Simulation summary

At the r2SCAN level, orthorhombic Ca-Mg-Zn compound CaMg5Zn2 (Immm, orthorhombic) shows a ρλ along the worst axis of 16.1 ×10⁻¹⁶ Ω m².
At the r2SCAN level, tetragonal lanthanum rhodium indium boride La2Rh5InB2 (P4/mbm, tetragonal) shows a ρλ along the worst axis of 22.1 ×10⁻¹⁶ Ω m².
At the r2SCAN level, TiVC2 (P63/mmc) shows a ρλ along the worst axis of 13.9 ×10⁻¹⁶ Ω m² and a transport spin polarization of -30 %.
According to r2SCAN, hexagonal Sc-Ni-Ag compound Sc3Ni2Ag3 (P-62m, hexagonal) has a ρλ along the worst axis of 13.3 ×10⁻¹⁶ Ω m².